Simulation summary

* BaAu2P4(001) covered by trigonal silicon nitride (10-10): r2SCAN+rVV10 shortest nearest-neighbor distance across the interface 1.66 angstrom
* CuNiTe in F-43m, P = 15 GPa: LDA density of states within about 0.2 eV of the Fermi energy 0.409 states/eV per atom, ⟨v_F⟩ 7.344 10⁵ m/s